Simulation summary

Ca3AgAu2 (P4/mmm) by r2SCAN -> number of electrons in occupied 4d states per Ag atom 9.9, mean energy of the filled silver 4d states measured from the Fermi level -5.06 eV, number of electrons in occupied 5d states per Au atom 9.8, mean energy of the filled gold 5d states measured from the Fermi level -4.75 eV
PbBiS<sub>2</sub>F (P4/nmm, #129) by r2SCAN+rVV10 -> number of electrons in occupied 6s states per Pb atom 1.9, barycentre of the filled part of the Pb 6s band referenced to the valence band edge E<sub>v</sub> -6.07 eV, number of electrons in occupied 6p states per Pb atom 0.9, barycentre of the filled part of the Pb 6p band referenced to the valence band edge E<sub>v</sub> -3.51 eV, number of electrons in occupied 6s states per Bi atom 1.9, barycentre of the filled part of the Bi 6s band referenced to the valence band edge E<sub>v</sub> -10.16 eV
Cs8As2Se (Immm) by r2SCAN+rVV10 -> number of electrons in occupied 4p states per Se atom 5.4, barycentre of the filled part of the Se 4p band referenced to the valence band edge E<sub>v</sub> -2.04 eV
Fr<sub>2</sub>PdAs<sub>2</sub> (Cmcm, #63) by r2SCAN+rVV10 -> number of electrons in occupied 4d states per Pd atom 9.3, barycentre of the filled part of the Pd 4d band referenced to the valence band edge E<sub>v</sub> -2.25 eV, number of electrons in occupied 4s states per As atom 1.7, barycentre of the filled part of the As 4s band referenced to the valence band edge E<sub>v</sub> -10.30 eV, number of electrons in occupied 4p states per As atom 3.9, barycentre of the filled part of the As 4p band referenced to the valence band edge E<sub>v</sub> -2.21 eV
Tl<sub>3</sub>(SO<sub>4</sub>)F (P-43m, #215) by r2SCAN -> number of electrons in occupied 2p states per O atom 4.9, barycentre of the filled part of the O 2p band referenced to the valence band edge E<sub>v</sub> -3.28 eV, number of electrons in occupied 2p states per F atom 5.6, barycentre of the filled part of the F 2p band referenced to the valence band edge E<sub>v</sub> -2.59 eV
Y<sub>3</sub>CuGa<sub>2</sub> (Pnma, #62) by r2SCAN -> number of electrons in occupied 4d states per Y atom 1.9, mean energy of the filled yttrium 4d states measured from the Fermi level -1.63 eV, number of electrons in occupied 3d states per Cu atom 9.7, mean energy of the filled copper 3d states measured from the Fermi level -3.33 eV, number of electrons in occupied 4s states per Ga atom 1.2, mean energy of the filled gallium 4s states measured from the Fermi level -6.16 eV
Rb<sub>2</sub>GeBr<sub>5</sub>Cl (I4mm, #107) by r2SCAN+rVV10 -> number of electrons in occupied 4p states per Rb atom 6.0, barycentre of the filled part of the Rb 4p band referenced to the valence band edge E<sub>v</sub> -9.31 eV, number of electrons in occupied 4s states per Ge atom 1.2, barycentre of the filled part of the Ge 4s band referenced to the valence band edge E<sub>v</sub> -8.97 eV, number of electrons in occupied 4p states per Ge atom 2.1, number of electrons in occupied 4p states per Br atom 5.4
La6As3P2S (C2/m) by r2SCAN+rVV10 -> number of electrons in occupied 5d states per La atom 1.9, number of electrons in occupied 4f states per La atom 0.2, mean energy of the filled lanthanum 4f states measured from the Fermi level -2.00 eV, number of electrons in occupied 4s states per As atom 1.5, mean energy of the filled arsenic 4s states measured from the Fermi level -10.20 eV, number of electrons in occupied 4p states per As atom 3.8